Electrons as charge carriers in Cu2ZnSnTe2Se2 (space group Fmm2, orthorhombic) was studied in r2SCAN + SOC (remark: The undoped crystal's own electrons and holes change the coefficient by 10 μV/K or more up to 10²⁰ per cm³ at 300 K, up to 10²⁰ at 600 K and up to 10²⁰ at 900 K, and the second set's often at heavier doping and lower temperature too. Those values, of which some even have their sign reversed, hang on the overlap, and on giving electrons and holes the same relaxation time. r2SCAN can close a real gap. HSE06 gives these bands a gap of 0.19 eV), where its (PF/τ)_max (300 K) equals 2.4 ×10¹⁰ W/(m K² s), its (PF/τ)_max (600 K) equals 8.9 ×10¹⁰ W/(m K² s) and its (PF/τ)_max (900 K) equals 18 ×10¹⁰ W/(m K² s).